Computed values

## CuTmEuS3 (Cmcm)
PBEsol+U results
ion-clamped dielectric constant: 7.51
ionic dielectric constant: 8.43
RI: 2.74
optical anisotropy Δn: 0.143
reflectance R (hν < Eg): 0.217
clamped-ion polarisability: 19.8 Å³ per formula unit

## Ag5Mg2 (C2/c)
DFT-r2SCAN results
density of electronic states at εF: 0.27 per eV per atom

## In5NiCa (P4/mmm)
DFT-r2SCAN results
plasma frequency ωp: 5.58 eV
Fermi velocity vF (rms): 8.84 ×10⁵ m/s
product of resistivity and mean free path: 14.7 ×10⁻¹⁶ Ω m²
plasma frequency along the direction where it is lowest: 4.90 eV
plasma frequency along the direction where it is highest: 5.89 eV
ρ0λ along the best axis: 13.5 ×10⁻¹⁶ Ω m²

## B2PSb (R3m), +1.5% (0001) biaxial strain
HSEsol results
computed lowest direct bandgap: 1.984 eV

## AlLiSe2 (I-42d)
DFT-r2SCAN results
V/N: 23.2 Å³/atom

## Cu3PO4 (P-3m1), hole carriers
r2SCAN + SOC results
remark: The undoped crystal's own electrons and holes change the coefficient by 10 μV/K or more up to 10¹⁹ per cm³ at 600 K and up to 10²⁰ at 900 K, and the second set's often at heavier doping and lower temperature too. Those values, of which some even have their sign reversed, hang on the gap, and on giving electrons and holes the same relaxation time. r2SCAN usually makes a gap too narrow. HSE06 gives these bands a gap of 1.96 eV
thermopower S with 1e+18 carriers/cm³ at 900 K: -340 μV/K
thermopower S with 1e+19 carriers/cm³ at 900 K: -231 μV/K
thermopower S with 1e+20 carriers/cm³ at 900 K: 392 μV/K
thermopower S with 1e+21 carriers/cm³ at 900 K: 273 μV/K

## AgTaO3 (Pnma)
DFT-r2SCAN results
EFG tensor eigenvalue Vzz for Ag: -3.40 ×10²¹ V/m²
(Vxx − Vyy)/Vzz at the Ag site: 0.90
EFG tensor eigenvalue Vzz for Ta: 0.61 ×10²¹ V/m²
(Vxx − Vyy)/Vzz at the Ta site: 0.94
magnitude of e²qQ/h at the Ta site: 46.5 MHz
maximum tantalum nuclear quadrupole resonance (NQR) frequency: 9.02 MHz

## Zn3CdSe4 (Amm2), electrons in the conduction band
r2SCAN + SOC results
thermopower S with 1e+18 carriers/cm³ at 900 K: -374 μV/K
thermopower S with 1e+19 carriers/cm³ at 900 K: -189 μV/K
thermopower S with 1e+20 carriers/cm³ at 900 K: -65 μV/K